Computed values

Formula & Symmetry & Functional & Unit cell volume [Å³] & Number of formula units Z & Volume per atom [Å³] \\
\hline
MoMg$_6$ & Fm$\bar{3}$m, cubic & EAM (force field) & 668.9 & 4 & 23.89 \\